Computed values

paramontroseite vanadium dioxide (VO2) [Pnma] by PBEsol+DMFT -> electronic heat capacity coefficient γ 27.723 mJ/(mol K²)
Mg<sub>2</sub>Co<sub>3</sub>Ga [R-3m], (0001) plane strained biaxially by +1% by PBEsol+DMFT -> electronic heat capacity coefficient γ 97.98 mJ/(mol K²)
ordered NbS$_{0.5}$Se$_{0.5}$Te [P3m1], P3m1 order with 31% unlike pairs by PBEsol+DMFT -> electronic heat capacity coefficient γ 11.466 mJ/(mol K²)
NiAlCu<sub>3</sub> [Cm] by PBEsol+DMFT -> electronic heat capacity coefficient γ 5.450 mJ/(mol K²)
IrNi<sub>6</sub>Au [P4/mmm] by PBEsol+DMFT -> electronic heat capacity coefficient γ 55.904 mJ/(mol K²)
LiRuO3 [P21/m] by PBEsol+DMFT -> electronic heat capacity coefficient γ 9.860 mJ/(mol K²)
V<sub>3</sub>IrN [Pm-3m] by PBEsol+DMFT -> electronic heat capacity coefficient γ 11.890 mJ/(mol K²)
Rh3CoGa4 [P4/mmm], (110) surface, 4.2 Å film by PBEsol+DMFT -> electronic heat capacity coefficient γ 52.448 mJ/(mol K²)
InMoN<sub>2</sub> [R-3m] by PBEsol+DMFT -> electronic heat capacity coefficient γ 6.776 mJ/(mol K²)
Mo<sub>2</sub>Co<sub>5</sub>Rh [Amm2], (010) plane strained biaxially by +2% by PBEsol+DMFT -> electronic heat capacity coefficient γ 37.600 mJ/(mol K²)
Sc3TiSn2N2 [P3m1], +0.8% biaxial strain in the (0001) plane by PBEsol+DMFT -> electronic heat capacity coefficient γ 8.472 mJ/(mol K²)
HfNbN<sub>2</sub> [P-3m1] by PBEsol+DMFT -> electronic heat capacity coefficient γ 3.004 mJ/(mol K²)
VMnCoPd [Pmmm], keeping the VMnCoNi lattice by PBEsol+DMFT -> electronic heat capacity coefficient γ 26.184 mJ/(mol K²)
ScNiC<sub>2</sub> [P4/nmm] by PBEsol+DMFT -> electronic heat capacity coefficient γ 4.620 mJ/(mol K²)
Zr<sub>4</sub>NiPdP<sub>2</sub> [Pm] by PBEsol+DMFT -> electronic heat capacity coefficient γ 12.648 mJ/(mol K²)
TaRh<sub>2</sub> [Immm] by PBEsol+DMFT -> electronic heat capacity coefficient γ 7.413 mJ/(mol K²)
Co<sub>2</sub>Cu<sub>5</sub> [C2/m] by PBEsol+DMFT -> electronic heat capacity coefficient γ 52.948 mJ/(mol K²)
LuCo [Pm-3m] by PBEsol+DMFT -> electronic heat capacity coefficient γ 5.384 mJ/(mol K²)
ScCr<sub>4</sub>C<sub>4</sub> [I4/m] by PBEsol+DMFT -> electronic heat capacity coefficient γ 20.673 mJ/(mol K²)
PdAgCuO<sub>4</sub> [Imma], (001) plane strained biaxially by -1% by PBEsol+DMFT -> electronic heat capacity coefficient γ 17.164 mJ/(mol K²)
Co2HfSi2 [I4/mmm] by PBEsol+DMFT (remark: doubtful: differences from other cells or methods may come from unequal k-meshes, smearings or other settings) -> electronic heat capacity coefficient γ 7.490 mJ/(mol K²)
Y<sub>2</sub>NiZn [P4/mmm] by PBEsol+DMFT -> electronic heat capacity coefficient γ 5.960 mJ/(mol K²)
ScTiAu<sub>2</sub> [P2/m], 2/2 superlattice by PBEsol+DMFT -> electronic heat capacity coefficient γ 17.688 mJ/(mol K²)
PtSnV<sub>2</sub>Se<sub>8</sub> [C2/m] by PBEsol+DMFT -> electronic heat capacity coefficient γ 63.96 mJ/(mol K²)